Calculations on Ca3TeO6 [P21/c] with r2SCAN yield a crystal density of 4.40 g/cm^3, an E_compound − E_competing phases of -72 meV/atom and an E_coh per atom of 5.17 eV atom⁻¹.
Calculations on Y₃Os₈B₆ [Fmmm] with PBE yield a crystal density of 13.20 g/cm^3, an E_compound − E_competing phases of 40 meV/atom, an E_coh per atom of 7.27 eV atom⁻¹ and a DOS at the Fermi level of 0.67 per eV per atom.
Calculations on Rb₃Au₃Sb₂ [R3̄m] with r2SCAN yield a crystal density of 6.73 g/cm^3, an E_compound − E_competing phases of -34 meV/atom and an E_coh per atom of 2.75 eV atom⁻¹.
With r2SCAN, we obtain for LaFe₂GeP [I4mm] a crystal density of 6.78 g/cm^3, an E_compound − E_competing phases of 110 meV/atom, an E_coh per atom of 4.76 eV atom⁻¹ and a DOS at the Fermi level of 0.31 per eV per atom.
Calculations on strontium carbonate (SrCO₃) [Ama2] with PBE yield a crystal density of 3.32 g/cm^3, an E_compound − E_competing phases of 53 meV/atom and an E_coh per atom of 6.00 eV atom⁻¹. In the lab, SrCO3 (strontianite, Pnma) shows a density of 3.8 g/cm³ (specific gravity).
With r2SCAN, we obtain for rhodium vanadate (RhVO₄) [Cmmm] a crystal density of 6.01 g/cm^3, an E_coh per atom of 5.38 eV atom⁻¹ and a DOS at the Fermi level of 0.39 per eV per atom.
Calculations on La₂Th₅O₁₃ [R3̄m] with PBE yield a crystal density of 8.97 g/cm^3, an E_compound − E_competing phases of 8 meV/atom and an E_coh per atom of 7.78 eV atom⁻¹.
With r2SCAN, we obtain for ordered LuSn₁.₅Ge₀.₅ [Pmma] a crystal density of 9.07 g/cm^3, an E_compound − E_competing phases of 29 meV/atom, an E_coh per atom of 4.24 eV atom⁻¹ and a DOS at the Fermi level of 0.37 per eV per atom.
Calculations on SrNb₂S₄ [Imm2] with r2SCAN yield a crystal density of 4.52 g/cm^3.
With r2SCAN, we obtain for Th₃Tc₃Ga₈ [Immm] a crystal density of 9.73 g/cm^3, an E_compound − E_competing phases of 95 meV/atom, an E_coh per atom of 4.71 eV atom⁻¹ and a DOS at the Fermi level of 0.50 per eV per atom.
With r2SCAN, we obtain for Na₃NiH₅ [P4/nmm] a crystal density of 2.25 g/cm^3 and an E_coh per atom of 2.41 eV atom⁻¹.
With r2SCAN, we obtain for Cs₄MnS₅ [P1̄] a crystal density of 3.67 g/cm^3, an E_compound − E_competing phases of 47 meV/atom and an E_coh per atom of 3.19 eV atom⁻¹.
Calculations on Ni₂HfSb [P6₃/mmc] with r2SCAN yield a crystal density of 11.15 g/cm^3, an E_coh per atom of 5.09 eV atom⁻¹ and a DOS at the Fermi level of 0.66 per eV per atom.
Calculations on BeAlF₅ [P321] with r2SCAN+rVV10 yield a crystal density of 2.66 g/cm^3, an E_compound − E_competing phases of 12 meV/atom and an E_coh per atom of 5.46 eV atom⁻¹.
With PBE, we obtain for Rb2TiBr6 [Fm-3m] a crystal density of 3.68 g/cm^3, an E_compound − E_competing phases of -22 meV/atom and an E_coh per atom of 3.18 eV atom⁻¹.
Calculations on LiFe2Co2P12 [C2/m] with r2SCAN yield a crystal density of 4.38 g/cm^3, an E_compound − E_competing phases of 20 meV/atom, an E_coh per atom of 4.05 eV atom⁻¹ and a DOS at the Fermi level of 0.28 per eV per atom.